DFT results

Crystal  Symmetry  Theory  Result
tetragonal Ba3ZrHf2O9  P4/mmm  DFT (PBEsol)  volume of the unit cell 217.0 Å³; number of atoms in the cell 15
LaMg3Ag2  P6/mmm  DFT (r2SCAN)  unit cell volume 138.9 Å³; number of atoms in the cell 6; volume per atom 23.15 Å³
tetragonal Li4Ag2BiSb  P-4m2  r2SCAN+rVV10  unit cell volume (8 atoms) 148.2 Å³
Pb6IrO  P-31m  DFT (PBEsol)  unit cell volume 206.1 Å³; number of atoms in the cell 8; volume per atom 25.76 Å³
cubic Ba2IrPtO6  Fm-3m  MACE-MPA-0 (machine-learned potential)  unit cell volume (40 atoms) 561.7 Å³
Cs4CaPb3Br12  Im-3m  LAK  volume of the conventional unit cell 1652 Å³; number of atoms in the cell 40
triclinic Ti7C6  P-1  DFT (r2SCAN)  cell volume V (Z = 3) 427.4 Å³
hexagonal ScCuSi  P6_3/mmc  DFT (r2SCAN)  unit-cell volume 95.27 Å³; number of formula units Z 2
LiGaSe2  P-4m2  SevenNet-0 (machine-learned potential)  conventional cell volume 96.09 Å³; number of atoms in the cell 4; volume per atom 24.02 Å³
tetragonal CaMgTe2  I-42d  hybrid DFT (HSE06)  unit-cell volume 621.3 Å³; number of atoms in the cell 16; volume per atom 38.83 Å³
antiperovskite Ca3SnO  -  DFT (r2SCAN)  unit-cell volume 111.8 Å³; number of formula units Z 1
monoclinic aluminum monoselenide  C2/m  r2SCAN+rVV10  unit cell volume (8 atoms) 209.4 Å³
Mn2BiSb3  Fmm2  MACE-MPA-0 (machine-learned potential)  unit cell volume (24 atoms) 522.7 Å³; volume per atom 21.78 Å³
monoclinic SrW2O6  C2/m  DFT (PBEsol)  volume of the conventional unit cell 249.4 Å³; number of formula units Z 2
tetragonal Mg2Sc3Hf  P4/mmm  DFT (r2SCAN)  cell volume 140.5 Å³; number of formula units Z 1
rhombohedral KLi2Cu3P2  R-3m  r2SCAN+rVV10  unit cell volume (hexagonal axes) 412.8 Å³; number of formula units Z 3
A15 V3Sn  -  DFT (r2SCAN)  unit cell volume 120.5 Å³; number of formula units Z 2
B3 aluminum arsenide  -  DFT (PBEsol)  unit cell volume (8 atoms) 183.2 Å³; volume per atom 22.90 Å³
VSnS2Se2  P3m1  rev-vdW-DF2  unit cell volume 130.6 Å³; number of atoms in the cell 6
tetragonal silver indium selenide  -  r2SCAN+rVV10  volume of the conventional unit cell (Z = 4) 441.6 Å³; volume per atom 27.60 Å³
LaCoGeH2  P-6m2  r2SCAN+rVV10  cell volume V (5 atoms) 66.70 Å³; volume per atom 13.34 Å³
SrLaAg2Sb2  P-3m1  hybrid DFT (HSE06)  cell volume (Z = 1) 167.4 Å³
ZrRh3  R-3m  PET-OMat-S (machine-learned potential)  conventional cell volume (hexagonal axes) 184.8 Å³; number of atoms in the cell 12; volume per atom 15.40 Å³
tetragonal CdZn2O3  I-4m2  DFT (PBE)  volume of the unit cell (Z = 2) 165.6 Å³